When rhombohedral Ta₂Mo₂O₁₁ in #166 is calculated with G0W0 from r2SCAN, the min. Eg^dir (G0W0, r2SCAN start) is 4.58 eV and the r2SCAN-based G0W0 direct–fundamental gap difference is 0.01 eV.